Formula, Symmetry, Case, Method, Maximum local magnetic moment (r2SCAN+U+V) [μ_B]
Mn2FeOF5, P-421m, element: Mn, r2SCAN+U+V (U and V by linear response), 4.27
VF3, R-3c, element: V, r2SCAN+U+V (U and V by linear response), 1.56